DFT results

- ReNi2In in Fm-3m: DFT (PBEsol) (remark: another spin order may be lower) net moment 1.52 μB/formula unit
- Fe13Ir3 in P4/mmm: PBEsol+SOC total magnetic moment 36.00 μB/formula unit
- CoNi3B2 in Fmm2: DFT (r2SCAN) total magnetic moment 0.00 μB/formula unit
- MgIr in P63/mmc: DFT (r2SCAN) (remark: the magnetic order is undecided) total magnetic moment per formula unit 0.4 μB
- CdZn4Te4S in I-4: r2SCAN+rVV10 net magnetic moment 0.00 μB/formula unit
- V2Cr2W2Si5 in Ibam: DFT (PBE) (remark: another spin order may be lower) magnetic moment 1.64 μB per formula unit
- Cu4Al4Si7P12Se4 in P-4: hybrid DFT (HSE06) magnetic moment per formula unit 0.00 μB
- BaBi2S4 in Pnma: DFT (r2SCAN) total spin moment 0.00 μB per formula unit
- Ca3Ni2Pd7 in R-3m: DFT (r2SCAN) total magnetic moment per formula unit 0.00 μB
- CaClF3 in Amm2: DFT (r2SCAN) total spin moment 0.00 μB per formula unit
- Ba2Sr4Er3Nb3O18 in C2/m: r2SCAN+rVV10 (remark: 4f moments left out) M_tot per f.u. 0.00 μB
- Rb2Al2Sb2O7 in P-3m1: DFT (r2SCAN) M_tot per f.u. 0.00 μB
- CaHf7S12 in C2: DFT (r2SCAN) total spin moment 0.00 μB/formula unit
- Na3Cu2SbO6 in C2/m: DFT (r2SCAN) magnetic moment 0.00 μB per formula unit
- Y10O9(O2)6 in P1: r2SCAN+rVV10 net moment 0.00 μB/formula unit
- RbBaSnNbO6 in F-43m: DFT (r2SCAN) total spin moment per formula unit 0.00 μB
- Ba2TiTaO6 in P4/mmm: DFT (r2SCAN) magnetic moment per formula unit 0.00 μB
- KBiF4 in P21: PBE0 net moment 0.00 μB/formula unit
- Ga7AlAs8 in F-43m: r2SCAN+rVV10 total magnetic moment 0.00 μB/formula unit
- Ti2TaOs2Ag2 in I4/mmm: DFT (r2SCAN) (remark: the magnetic order is undecided) total magnetic moment 0.64 μB per formula unit
- BaC6F in P63/mmc: DFT (r2SCAN) magnetic moment 0.00 μB/formula unit
- Y2FeNiAl4 in Amm2: DFT (r2SCAN) total spin moment 0.00 μB per formula unit
- GaAlP2 in P-4m2: hybrid DFT (HSE06) M_tot per f.u. 0.00 μB
- K4GeO4 in P-1: DFT (r2SCAN) magnetic moment per formula unit 0.00 μB